Simulation summary

crystal  space group  method  formation energy relative to the convex hull [meV atom⁻¹]  cohesive energy [eV per atom]  calculated density [g/cc]
Sr3RhO6  C2/m, No. 12  r²SCAN  36  4.93  5.23